DFT results

Compound  Symmetry  Method  Energy of formation [eV per atom]
Pd<sub>2</sub>CuIn  Pmmn, no. 59  DFT (r2SCAN)  -0.43